At the r2SCAN+rVV10 level, AgRb5O2S in P4/mmm shows a formation energy relative to the convex hull of 25 meV atom⁻¹, a cohesion energy of 2.89 eV per atom and a density ρ of 3.57 g/cm^3.
According to HSE06 hybrid DFT, a magnesium substitutional on silicon paired with a carbon substitutional on oxygen (Mg_Si–C_O) in α-quartz SiO2 in P3221 (remark: C_O–Mg_Si(+2) has rearranged away from the named sites; C_O–Mg_Si(+2) may not be converged; the host may rearrange around Mg_Si(0)) has a pairing energy (energy released on pairing) for (C_O-Mg_Si)^{+2} formed from C_O^{+2} + Mg_Si^{0} of 8.68 eV.
At the r2SCAN+rVV10 shifted to the HSE06 gap level, C20H30N8O8 in P-1 shows an absorption threshold for vertical transitions at α = 1 μm⁻¹ of 3.20 eV, a calculated E_onset − Eg of 0.08 eV, an absorption threshold for vertical transitions at α = 10 μm⁻¹ of 4.02 eV, an α_direct at λ = 589 nm of 0.00 per μm and a photovoltaic efficiency limit of a 0.5 μm film from direct optical transitions of 2.6 %.
At the r2SCAN meta-GGA level, Mo2N in Pmm2 shows a shear modulus of elasticity of 72.4 GPa, a tensile modulus of 202 GPa, a Poisson's ratio (μ) of 0.40, a density ρ of 9.52 g/cm^3, an inverse volume compressibility of 320 GPa and a Ranganathan–Ostoja-Starzewski anisotropy index of 35. As measured, Mo2N (fcc, Fm-3m) has a Young's modulus of 401 GPa (film, nanoindentation). As measured, Mo2N (phase not stated) has a density of 9.46 g/cm³ and a bulk modulus of 301 GPa.
At the r2SCAN meta-GGA level, YRuGa4 in P21/m shows a PDOS(EF) of yttrium 4d orbitals per eV per atom of Y of 0.43, a PDOS(EF) of ruthenium 4d orbitals per eV per atom of Ru of 0.63, a PDOS(EF) of gallium 4s orbitals per eV per atom of Ga of 0.038 and a PDOS(EF) of gallium 4p orbitals per eV per atom of Ga of 0.21.
According to r2SCAN with HSE06 band edges, arsenic in an interstitial position (As_i) in LiNbO3-type TaLiO3 (in the growth that favours it most) has a formation energy at the VBM for charge state +5 of -11.90 eV, a formation energy at the VBM for charge state +4 of -8.97 eV, a formation energy at the VBM for charge state +3 of -6.66 eV, a formation energy at the VBM for charge state +2 of -2.23 eV, a formation energy at the VBM for charge state 0 of 6.63 eV and a formation energy at the VBM for charge state -1 of 10.46 eV.
At the r2SCAN meta-GGA level, Ba2Cu(PO4)2 in C2/m (at 600 K) shows a frequency below which phonons contribute 50% of κL in 100 nm grains of 58 cm-1 and a frequency below which phonons contribute 90% of κL in 100 nm grains of 334 cm-1.
At the MS-PBEl level, the (110) surface of InGaSb2 in I-42d (8.9 Å film) shows a valence band maximum below the vacuum level of 4.5 eV.
According to r2SCAN with HSE06 band edges, a cobalt substitutional on scandium (Co_Sc) in hexagonal delafossite ScCuO2 has a no-phonon line energy for hole trapping by the defect in charge state -2 of 3.43 eV, a lattice relaxation energy for hole capture by the -2 charge state of 0.43 eV, a mean energy of the phonons coupled to hole capture by a centre of charge -2 of 56 meV, a lower limit of the Huang-Rhys parameter for hole capture at q = -2 of 7.6, a classical nonradiative hole-trapping barrier (defect charge -2 before capture) of 5.29 eV and a luminescence band maximum for radiative capture of a hole by the defect with charge -2 of 3.00 eV.
At the r2SCAN+rVV10 level, the orthorhombic Ag3Sn(001)/orthorhombic TlF3(010) interface shows a shortest nearest-neighbor distance across the interface of 1.99 Å and an interface dipole potential step ΔV of -2.54 eV.
According to DD-RSH-CAM, the oxygen vacancy (V_O) in ordered Mg0.25Cd0.75O in P-43m (remark: further charges may be stable) has a transition level ε(+2/0) measured from the VBM of 2.13 eV and a transition level ε(+2/0) measured down from the CBM of 0.64 eV.
According to r2SCAN meta-GGA, Pd12La4As in Im-3m has a La 5d orbital occupancy per atom of 2.0, a La 5d-band center vs. EF (occupied states) of -3.37 eV, a La 4f orbital occupancy per atom of 0.2, a La 4f-band center vs. EF (occupied states) of -2.89 eV, a Pd 4d orbital occupancy per atom of 9.3 and a Pd 4d-band center vs. EF (occupied states) of -3.30 eV.
At the r2SCAN+rVV10 level, C11H16N2O3 in P-1 shows an energy separation ΔE to the next valence band of 0.19 eV.
At the r2SCAN meta-GGA level, ScZnGe2 in I4/mmm shows a reflection dip wavelength λ_dip of 660 nm and a R at the reflectance dip of 55 %.
At the r2SCAN meta-GGA level, Al4C2SeS in I-4 (at 600 K) shows a median mean free path of heat-carrying phonons of 66 nm, a median group velocity of heat-carrying phonons of 3.9 km s⁻¹ and a median phonon lifetime (heat-carrying modes) of 15 ps.
At the r2SCAN meta-GGA level, MnH4P2O4 in R-3 shows a formation energy relative to the convex hull of 43 meV atom⁻¹, a cohesion energy of 4.08 eV per atom and a density ρ of 1.86 g/cm^3.
At the r2SCAN+rVV10 shifted to the HSE06 gap level, K2GeP2 in Ibam shows a long-wavelength refractive index of 2.39, a high-frequency relative permittivity of 5.73, a real part of the complex refractive index at 589 nm of 2.65, a double refraction at long wavelengths of 0.360, a birefringence at a wavelength of 589 nm of 0.500 and an absorption threshold for vertical transitions at α = 1 μm⁻¹ of 2.29 eV.
At the r2SCAN with HSE06 band edges level, interstitial Se in Hf2N2Se in P63/mmc (remark: further charges may be stable) shows a transition level ε(+2/0) measured from the VBM of 0.66 eV and a transition level ε(+2/0) measured down from the CBM of 0.81 eV.
According to HSE06 hybrid DFT, Lu2Ge2O7 in C2/m has a calculated minimum direct energy gap of 5.75 eV and a calculated E_gap with SO coupling of 5.66 eV.
At the r2SCAN+rVV10 level, Hg2RbBr5 in P21/m shows a Vzz at the Rb nucleus of 2.11 ×10²¹ V/m², an EFG asymmetry parameter η at the Rb site of 0.08, an abs(CQ) for Rb of 6.81 MHz and a highest zero-field quadrupole resonance frequency of the Rb nuclei of 3.41 MHz.
At the r2SCAN with spin–orbit coupling level, InMg2AgSe4 in I-42m shows a Seebeck coefficient along a at zero doping and T = 900 K of -736 μV K⁻¹ and a Seebeck coefficient along c at zero doping and T = 900 K of -778 μV K⁻¹.
At the SG4 level, SnZn2S4 in I-42m shows an electron effective mass of 0.23 mₑ.
At the r2SCAN+rVV10 level, La4GeBi2Se in P2/m shows a PDOS(EF) of selenium 4p orbitals per eV per atom of Se of 0.011.
At the DFT (PBEsol) level, the (101) surface of Zr4PtSi in P4/mcc (4.2 Å film) shows a surface energy per unit area of 2.0 J m⁻².